DFT results

r2SCAN predicts that Sc6MgFe2 in Immm has an energy above hull (E_hull) of 73 meV atom⁻¹, a cohesive energy (E_coh) of 3.90 eV per atom, a DOS at the Fermi level of 1.07 per eV per atom, a band value of the electronic specific heat coefficient of 22.68 mJ/(mol K²) and a mass per unit volume of 3.51 g/cc.
r2SCAN predicts that VMo5 in Cmmm has an energy above hull (E_hull) of 0.0 meV atom⁻¹, a cohesive energy (E_coh) of 5.55 eV per atom, a DOS at the Fermi level of 0.48 per eV per atom, a band value of the electronic specific heat coefficient of 6.84 mJ/(mol K²) and a mass per unit volume of 9.65 g/cc.
r2SCAN predicts that LaPt2Al4 in Pnma has an energy above hull (E_hull) of 0.0 meV atom⁻¹, a cohesive energy (E_coh) of 5.29 eV per atom, a DOS at the Fermi level of 0.35 per eV per atom, a band value of the electronic specific heat coefficient of 5.74 mJ/(mol K²), a mass per unit volume of 8.06 g/cc and a SOC-corrected formation energy of -1.043 eV per atom.
r2SCAN gives V5Si2P in I4/mcm an energy above hull (E_hull) of 62 meV atom⁻¹, a cohesive energy (E_coh) of 5.17 eV per atom, a DOS at the Fermi level of 0.73 per eV per atom, a band value of the electronic specific heat coefficient of 13.76 mJ/(mol K²) and a mass per unit volume of 5.56 g/cc.
r2SCAN gives SrMg3Sn2 in C2/m an energy above hull (E_hull) of 35 meV atom⁻¹, a cohesive energy (E_coh) of 2.67 eV per atom, a DOS at the Fermi level of 0.26 per eV per atom, a band value of the electronic specific heat coefficient of 3.72 mJ/(mol K²), a mass per unit volume of 4.06 g/cc and a SOC-corrected formation energy of -0.431 eV per atom.
r2SCAN gives Sr3Mg2Zn4 in C2/m an energy above hull (E_hull) of 43 meV atom⁻¹, a cohesive energy (E_coh) of 1.79 eV per atom, a DOS at the Fermi level of 0.66 per eV per atom, a band value of the electronic specific heat coefficient of 14.13 mJ/(mol K²) and a mass per unit volume of 3.88 g/cc.
When TbTl3 (Pm-3m) is measured, the formation enthalpy is -34.08 kcal/mol, or -0.3695 eV/atom (AuCu3 type, 298 K, DTA). r2SCAN gives L12 TbTl3 (remark: 4f levels left out) an energy above hull (E_hull) of 0.0 meV atom⁻¹, a DOS at the Fermi level of 0.47 per eV per atom, a band value of the electronic specific heat coefficient of 4.40 mJ/(mol K²), a mass per unit volume of 12.14 g/cc and a SOC-corrected formation energy of -0.349 eV per atom.
r2SCAN gives Ni4Pd3Pt2 in C2/m an energy above hull (E_hull) of 31 meV atom⁻¹, a cohesive energy (E_coh) of 4.74 eV per atom, a DOS at the Fermi level of 0.83 per eV per atom, a band value of the electronic specific heat coefficient of 17.55 mJ/(mol K²), a mass per unit volume of 13.07 g/cc and a SOC-corrected formation energy of -0.037 eV per atom.
r2SCAN predicts that Zr5CoZn4 in P4/mmm has an energy above hull (E_hull) of 10 meV atom⁻¹, a cohesive energy (E_coh) of 4.22 eV per atom, a DOS at the Fermi level of 0.48 per eV per atom, a band value of the electronic specific heat coefficient of 11.4 mJ/(mol K²) and a mass per unit volume of 7.16 g/cc.
r2SCAN gives SrRhAl6 in P4/mmm an energy above hull (E_hull) of 55 meV atom⁻¹, a cohesive energy (E_coh) of 4.06 eV per atom, a DOS at the Fermi level of 0.32 per eV per atom, a band value of the electronic specific heat coefficient of 6.08 mJ/(mol K²) and a mass per unit volume of 3.71 g/cc.
r2SCAN gives Ti3NiGa2C in Fd-3m an energy above hull (E_hull) of 0.0 meV atom⁻¹, a cohesive energy (E_coh) of 5.33 eV per atom, a DOS at the Fermi level of 0.76 per eV per atom, a band value of the electronic specific heat coefficient of 12.46 mJ/(mol K²) and a mass per unit volume of 6.43 g/cc.
r2SCAN+U+rVV10 gives InCrBr4 in Cccm an energy above hull (E_hull) of 95 meV atom⁻¹, a DOS at the Fermi level of 0.18 per eV per atom, a band value of the electronic specific heat coefficient of 2.52 mJ/(mol K²) and a mass per unit volume of 4.56 g/cc.
r2SCAN predicts that NbCrB4 in P6/mmm has an energy above hull (E_hull) of 0.0 meV atom⁻¹, a cohesive energy (E_coh) of 6.36 eV per atom, a DOS at the Fermi level of 0.24 per eV per atom, a band value of the electronic specific heat coefficient of 3.42 mJ/(mol K²) and a mass per unit volume of 6.04 g/cc.
As measured, Rh0.75Ru0.25 (alloy, Fm-3m) has a Sommerfeld coefficient of 4.385 mJ/(mol K²) (low-temperature specific heat). r2SCAN predicts that RuRh3 in P4/mmm has an energy above hull (E_hull) of 18 meV atom⁻¹, a cohesive energy (E_coh) of 5.64 eV per atom, a DOS at the Fermi level of 1.19 per eV per atom, a band value of the electronic specific heat coefficient of 11.24 mJ/(mol K²) and a mass per unit volume of 12.45 g/cc.
r2SCAN predicts that Ca2Os2Ge2C in C2/m has an energy above hull (E_hull) of 0.0 meV atom⁻¹, a cohesive energy (E_coh) of 5.59 eV per atom, a DOS at the Fermi level of 0.33 per eV per atom, a band value of the electronic specific heat coefficient of 5.46 mJ/(mol K²), a mass per unit volume of 8.07 g/cc and a SOC-corrected formation energy of -0.469 eV per atom.
r2SCAN gives Ta2CrRu5B2 in P4/mbm an energy above hull (E_hull) of 0.0 meV atom⁻¹, a cohesive energy (E_coh) of 6.79 eV per atom, a DOS at the Fermi level of 0.35 per eV per atom, a band value of the electronic specific heat coefficient of 8.3 mJ/(mol K²), a mass per unit volume of 12.31 g/cc and a SOC-corrected formation energy of -0.467 eV per atom.
r2SCAN gives Y4Cu3Au in Pmm2 an energy above hull (E_hull) of 11 meV atom⁻¹, a cohesive energy (E_coh) of 4.36 eV per atom, a DOS at the Fermi level of 0.81 per eV per atom, a band value of the electronic specific heat coefficient of 15.20 mJ/(mol K²), a mass per unit volume of 6.95 g/cc and a SOC-corrected formation energy of -0.423 eV per atom.
r2SCAN predicts that YScOsO6 in P-31c has an energy above hull (E_hull) of 44 meV atom⁻¹, a cohesive energy (E_coh) of 6.32 eV per atom, a DOS at the Fermi level of 0.39 per eV per atom, a band value of the electronic specific heat coefficient of 8.19 mJ/(mol K²), a mass per unit volume of 6.11 g/cc and a SOC-corrected formation energy of -2.623 eV per atom.
r2SCAN predicts that MgAu2 in I4/mmm has an energy above hull (E_hull) of 8 meV atom⁻¹, a cohesive energy (E_coh) of 3.32 eV per atom, a DOS at the Fermi level of 0.29 per eV per atom, a band value of the electronic specific heat coefficient of 2.04 mJ/(mol K²), a mass per unit volume of 13.17 g/cc and a SOC-corrected formation energy of -0.469 eV per atom.
r2SCAN gives Ca3ScPt4 in P4/mmm an energy above hull (E_hull) of 28 meV atom⁻¹, a cohesive energy (E_coh) of 5.16 eV per atom, a DOS at the Fermi level of 0.38 per eV per atom, a band value of the electronic specific heat coefficient of 7.04 mJ/(mol K²), a mass per unit volume of 9.80 g/cc and a SOC-corrected formation energy of -0.979 eV per atom.
r2SCAN+rVV10 gives TlReBr6 in C2/c an energy above hull (E_hull) of 10 meV atom⁻¹, a cohesive energy (E_coh) of 2.94 eV per atom, a DOS at the Fermi level of 0.44 per eV per atom, a band value of the electronic specific heat coefficient of 8.24 mJ/(mol K²), a mass per unit volume of 6.01 g/cc and a SOC-corrected formation energy of -0.507 eV per atom.
r2SCAN predicts that CaFe4Al8 in I4/mmm has an energy above hull (E_hull) of 0.0 meV atom⁻¹, a cohesive energy (E_coh) of 4.11 eV per atom, a DOS at the Fermi level of 0.45 per eV per atom, a band value of the electronic specific heat coefficient of 13.9 mJ/(mol K²) and a mass per unit volume of 4.13 g/cc.
r2SCAN gives TiNbPdCu in P4mm an energy above hull (E_hull) of 87 meV atom⁻¹, a cohesive energy (E_coh) of 5.03 eV per atom, a DOS at the Fermi level of 0.63 per eV per atom, a band value of the electronic specific heat coefficient of 5.92 mJ/(mol K²) and a mass per unit volume of 8.44 g/cc.
r2SCAN predicts that SrMgAu2Al2 in P-3m1 has an energy above hull (E_hull) of 0.0 meV atom⁻¹, a cohesive energy (E_coh) of 3.56 eV per atom, a DOS at the Fermi level of 0.29 per eV per atom, a band value of the electronic specific heat coefficient of 4.14 mJ/(mol K²), a mass per unit volume of 7.14 g/cc and a SOC-corrected formation energy of -0.658 eV per atom.